DFT results

## Cu₂Co(AsO₄)₂ in P1̄, triclinic
HSE06 results
electronic permittivity: 3.57
refractive index: 1.89
birefringence: 0.144
reflectance below the gap: 0.095
electronic polarisability: 17.0 Å³ per formula unit

## Cu₂ZnO₃ in Pmmn, orthorhombic
HSE06 results
electronic permittivity: 5.04
refractive index: 2.24
birefringence: 0.375
reflectance below the gap: 0.147
electronic polarisability: 8.41 Å³ per formula unit

## ZnIn₂SnF₆ in R3̄, rhombohedral
HSE06 results
electronic permittivity: 4.71
refractive index: 2.17
birefringence: 0.672
reflectance below the gap: 0.136
electronic polarisability: 21.1 Å³ per formula unit

## columbite cobalt niobate, on the r2SCAN+U structure
HSE06 results
remark: on the structure from r²SCAN+U
electronic permittivity: 4.93